Compound & Space group & Theory & Cell volume [Å³] & Number of formula units Z & Volume per atom [Å³] \\
\hline
Cd$_{5}$STe$_{4}$ & I$\bar{4}$, No. 82 & LDA & 629.2 & 2 & 31.46 \\